Compound & Symmetry & Theory & Result \\
\hline
MoCrC$_2$ (molybdenum chromium carbide) & P$\bar{3}$m1 & PBEsol & volume of the conventional unit cell (Z = 1) 37.01 Å³ \\
lanthanum yttrium sulfide & Pnma & r2SCANh & volume of the unit cell 468.8 Å³; number of formula units Z 4; volume per atom 23.44 Å³ \\
Hf2TiRu2NiGa2Al & Pm & PBEsol & cell volume (9 atoms) 139.1 Å³ \\
Ag$_3$Sn$_2$ intermetallic & C2/m & PBEsol & unit cell volume 209.6 Å³; number of formula units Z 2 \\
LuSc$_3$Mo$_2$N$_6$ (lutetium scandium molybdenum nitride) & C222 & r²SCAN & unit-cell volume (Z = 4) 534.2 Å³ \\
Fe$_4$CoPt$_2$Ni intermetallic & P4mm & r²SCAN & conventional cell volume 101.7 Å³; number of formula units Z 1; volume per atom 12.71 Å³ \\
Zr$_3$WSi$_2$ (zirconium tungsten silicide) & Fmm2 & HSE12s & volume of the unit cell (Z = 4) 422.4 Å³ \\
B$_2$Ba$_{12}$Cr$_{10}$O$_{31}$ & R3 & r2SCAN+U & cell volume (hexagonal axes, Z = 3) 2411 Å³ \\